DFT results

rhombohedral Sc6TeO12 (R-3), Sc vacancy; r2SCAN with HSE06 band edges (remark: further charges may be stable); (0/-) defect level above the top of the valence band: 1.82 eV; (0/-) defect level below the bottom of the conduction band: 3.58 eV; (-/3-) defect level above the top of the valence band: 1.84 eV; (-/3-) defect level below the bottom of the conduction band: 3.57 eV
In0.75Al0.25As0.3125P0.125Sb0.5625/ZnMgTe (31.25% Zn) heterojunction (substrate: In0.75Al0.25As0.3125P0.125Sb0.5625(110)); HSE06 + SOC; valence band offset of In0.75Al0.25As0.3125P0.125Sb0.5625 with respect to Zn0.3125Mg0.6875Te: 0.878 eV; calculated energy gap of In0.75Al0.25As0.3125P0.125Sb0.5625: 0.552 eV; calculated energy gap of Zn0.3125Mg0.6875Te: 2.54 eV
tetragonal PdCu2Zn4 (I4/mmm); DFT (r2SCAN); unsigned quadrupole coupling constant (QCC) of Cu: 10.1 MHz; highest ν_NQR(Cu): 5.06 MHz; principal EFG component Vzz at the Zn site: 5.92 ×10²¹ V/m²; asymmetry parameter η of the Zn EFG tensor: 0.45; unsigned quadrupole coupling constant (QCC) of Zn: 17.5 MHz; highest ν_NQR(Zn): 5.05 MHz
fluorapatite (Ca5(PO4)3F); B3LYP; bulk modulus B0: 83 GPa [experiment: bulk modulus 94 GPa (fluorapatite, mineral, ultrasonic)]
MgZn2S3 (Cmc21); DFT (r2SCAN); bulk modulus B0: 71 GPa
monoclinic LiSrInAs2 (C2/m); r2SCAN+rVV10; average electron effective mass: 0.12 mₑ
orthorhombic Ga3AlSb2As2 (Pmm2); DFT (r2SCAN); reciprocal of the direction-averaged inverse hole effective mass: 0.107 mₑ
tetragonal V5Cr4Ni (P4/mmm), (110) face, 4.1 Å thick film; HSEsol; calculated Eg: 0.0 eV
monoclinic Ba3Zn2As4 (C2/m), (11-2) face, top layer Zn, then As; r2SCAN+rVV10; work function φ: 3.6 eV
monoclinic Rb3Sr2PaO6 (C2/m); DFT (r2SCAN); energy above hull (E_hull): 0.0 meV/atom; atomisation energy per atom: 5.23 eV/atom; mass density: 5.53 g/cm^3; ΔEf with SOC: -2.797 eV/atom
amorphous 63.9Al2O3·36.1TiO2; r2SCAN with HSE06's shift (remark: a learned potential made the glass); calculated Tauc gap: 4.449 eV; index of refraction at 633 nm: 1.852
Sc2AuAg (P4/mmm); MS2; N(E) within ~0.2 eV of EF: 0.668 states/eV per atom; mean Fermi velocity ⟨vF⟩: 4.877 10⁵ m/s
orthorhombic MnFe2Ge3 (Cmmm); hybrid DFT (HSE06); calculated Eg: 0.0 eV
trigonal K4Se3S (P3m1); MACE-MPA-0 (machine-learned potential); bulk modulus B0: 14 GPa
orthorhombic La3Zn3Al2 (Cmcm); DFT (r2SCAN); number of 3p electrons per aluminum atom in filled states: 2.6; barycentre of the filled part of the Al 3p band referenced to the Fermi energy: -1.88 eV
rhombohedral CaPt5Sb (R-3); DFT (r2SCAN); Drude plasma frequency: 2.36 eV; root-mean-square Fermi velocity: 2.23 ×10⁵ m/s; ρλ: 23.1 ×10⁻¹⁶ Ω m²; lowest plasma frequency ωp: 2.35 eV; max. plasma freq.: 2.38 eV; ρ0λ along the best axis: 22.2 ×10⁻¹⁶ Ω m²
Rb3Cu2CoF9 (Cm); hybrid DFT (HSE06); largest sphere-integrated Co moment magnitude: 2.62 μB; largest sphere-integrated Cu moment magnitude: 0.82 μB
tetragonal K3InBr4 (I4/mmm); hybrid DFT (HSE06); calculated Eg^dir: 3.103 eV
tetragonal ThZn4Ga3 (P4/mmm); DFT (r2SCAN); volume per atom: 18 A^3/atom
CoSi(110)/MnBi(10-10) stack; r2SCAN+rVV10; work per unit area to separate the interface into two free surfaces: 1.65 J/m2; shortest interatomic distance across the interface: 2.59 Å; ΔΦ (CoSi relative to MnBi): 0.605 eV
hexagonal Sc2BiSb (P63/mmc); r2SCAN+rVV10; Sc 3d partial density of states at the Fermi level per eV per Sc atom: 0.28; Bi 6s partial density of states at the Fermi level per eV per Bi atom: 0.001; Bi 6p partial density of states at the Fermi level per eV per Bi atom: 0.094; Sb 5s partial density of states at the Fermi level per eV per Sb atom: 0.001; Sb 5p partial density of states at the Fermi level per eV per Sb atom: 0.060
L-LiTa3O8, Zr on the Ta site; derived from HSE06, and from the study of a defect (r2SCAN, against HSE06's band edges); energy separation between the dopant's acceptor level and the closer band edge: 1.01 eV
monoclinic BaSc2F8 (C2/m), conduction-band electrons; r2SCAN + SOC (remark: The electrons are so heavy that they may hop rather than move in bands, which the calculation assumes); Seebeck coefficient at 600 K and a carrier concentration of 1e+18 cm⁻³: -819 μV/K; Seebeck coefficient at 600 K and a carrier concentration of 1e+19 cm⁻³: -621 μV/K; Seebeck coefficient at 600 K and a carrier concentration of 1e+20 cm⁻³: -422 μV/K; Seebeck coefficient at 600 K and a carrier concentration of 1e+21 cm⁻³: -224 μV/K
NaTl2TmF6 (C2/m); DFT (r2SCAN); number of 2p electrons per fluorine atom in filled states: 5.6; occupied F 2p band center relative to the valence band maximum: -2.07 eV